{"compound": "15R-ZnS", "space_group": "R3m", "system": "N(S), 3a (0, 0, 0.32), allowed μ_i giving the lowest defect ΔH_f", "method": "r²SCAN with HSE06 band edges", "remark": "further charges may be stable", "formation energy at the VBM for charge state -1 [eV]": 3.17}
{"compound": "bixbyite In2O3", "space_group": "Ia-3", "system": "interstitial Li, in the growth that favours it most", "method": "r²SCAN with HSE06 band edges", "formation energy at the VBM for charge state +1 [eV]": -2.06, "formation energy at the VBM for charge state 0 [eV]": 0.51}